Computed values

According to r²SCAN+rVV10, C13H16O4 (P-1) has a hole mass (at 2° from b) of 1.2 m_e and a hole mass (at 16° from the normal to the bc plane) of 12 m_e. At the r²SCAN+rVV10 level, Pd2Te3 (Pmmn) shows a hole mass (along a) of 0.35 m_e, a hole mass (along b) of 0.53 m_e and a hole mass (along c) of 0.77 m_e. At the r²SCAN+rVV10 level, TlAs4O6Br (P6/mmm) shows a hole mass (in the ab plane) of 0.84 m_e and a hole mass (along c) of 3.3 m_e. At the r²SCAN+U level, Sr3MnSn2O9 (P-3m1) shows a hole mass (in the ab plane) of 2.0 m_e and a hole mass (along c) of 2.0 m_e. According to r2SCAN, Rb2Sr(SeO4)2 (R-3m) has a hole mass (in the ab plane) of 6.2 m_e. At the r2SCAN level, Al2UO6 (C2/m) shows a hole mass (along b) of 0.92 m_e, a hole mass (at 2° from c) of 3.3 m_e and a hole mass (at 2° from the normal to the bc plane) of 7.2 m_e. At the r2SCAN level, Lu3Y13O24 (P1) shows a hole mass (at 17° from [101]) of 4.3 m_e, a hole mass (at 19° from [10−1]) of 9.7 m_e and a hole mass (at 10° from the normal to the ac plane) of 20 m_e. According to r²SCAN+rVV10, NaAlTeS (Cc) has a hole mass (along b) of 1.0 m_e, a hole mass (at 8° from c) of 2.4 m_e and a hole mass (at 8° from the normal to the bc plane) of 2.7 m_e. At the r²SCAN+U level, Li3FeO4 (P2/c) shows a hole mass (along b) of 1.7 m_e, a hole mass (along [101]) of 1.9 m_e and a hole mass (at 2° from [10−1]) of 24 m_e. At the r²SCAN+rVV10 level, C4H8BF4N5 (P-1) shows a hole mass (at 2° from a) of 1.7 m_e and a hole mass (at 7° from b) of 14 m_e. According to r2SCAN, BaGe(SO4)2 (R-3m) has a hole mass (in the ab plane) of 1.2 m_e. According to r²SCAN+rVV10, Sr4SbTe2Br (I4/mmm) has a hole mass (in the ab plane) of 0.51 m_e and a hole mass (along c) of 0.93 m_e. According to r2SCAN, Sr2Ti2SbAsOF2 (I4mm) has a hole mass (in the ab plane) of 0.28 m_e and a hole mass (along c) of 46 m_e. At the r²SCAN+U+rVV10 level, NiFe2Br6Cl2 (P-3) shows a hole mass (in the ab plane) of 1.6 m_e and a hole mass (along c) of 22 m_e. According to r²SCAN+rVV10, Ca2SiSe4 (Pnma) has a hole mass (along b) of 0.84 m_e, a hole mass (along c) of 1.3 m_e and a hole mass (along a) of 21 m_e. According to r²SCAN+U, K2MnCl4·2H2O (I-42m) has a hole mass (in the ab plane) of 1.8 m_e. At the r2SCAN level, Ca2AlF7 (Pnma) shows a hole mass (along a) of 6.4 m_e. At the r²SCAN+rVV10 level, HfTiS4 (P2/m) shows a hole mass (along c) of 0.28 m_e, a hole mass (along a) of 2.0 m_e and a hole mass (along b) of 2.0 m_e. At the r2SCAN level, LaAg(CO3)2 (C2/c) shows a hole mass (at 9° from [101]) of 6.9 m_e, a hole mass (at 10° from [10−1]) of 21 m_e and a hole mass (along b) of 36 m_e. At the r²SCAN+U+rVV10 level, CsLiMnCl4 (P2_1/m) shows a hole mass (along b) of 0.97 m_e and a hole mass (along a) of 25 m_e. At the r2SCAN level, β-silicon triboride shows a hole mass (along a) of 0.36 m_e, a hole mass (along c) of 0.72 m_e and a hole mass (along b) of 5.5 m_e. According to r2SCAN, Li3Sc3USe8 (R-3m) has a hole mass (in the ab plane) of 0.61 m_e. At the r2SCAN level, La2Te4SO14 (P-1) shows a hole mass (at 4° from a) of 1.5 m_e, a hole mass (at 13° from the normal to the ac plane) of 19 m_e and a hole mass (at 14° from the normal to the ab plane) of 31 m_e. At the r²SCAN+rVV10 level, C10H23NO4 (P-1) shows a hole mass (at 15° from the normal to the ac plane) of 44 m_e. At the r²SCAN+U+rVV10 level, CdVCl4 (C2/m) shows a hole mass (along b) of 14 m_e, a hole mass (at 5° from c) of 18 m_e and a hole mass (at 5° from the normal to the bc plane) of 47 m_e. At the r²SCAN+rVV10 level, AlBr3·6H2O (R-3c) shows a hole mass (in the ab plane) of 4.2 m_e and a hole mass (along c) of 1.5 m_e. At the r2SCAN level, CuMg14AlO16 (Pmmm) shows a hole mass (along a) of 1.4 m_e. At the r2SCAN level, NaYCr2O8 (I-4m2) shows a hole mass (in the ab plane) of 4.0 m_e and a hole mass (along c) of 9.9 m_e. According to r²SCAN+U+rVV10, Tl2V3Br8 (C2/m) has a hole mass (along b) of 3.7 m_e and a hole mass (along a) of 12 m_e. At the r2SCAN level, layered perovskite NaYTiO4 (Pbcm) shows a hole mass (along c) of 0.69 m_e and a hole mass (along b) of 2.4 m_e. According to r2SCAN, DyY3V4O16 (C222) has a hole mass (along b) of 3.5 m_e, a hole mass (along c) of 3.5 m_e and a hole mass (along a) of 7.0 m_e. At the r²SCAN+U level, ScCrAsO6 (P4_2nm) shows a hole mass (in the ab plane) of 2.4 m_e and a hole mass (along c) of 4.0 m_e.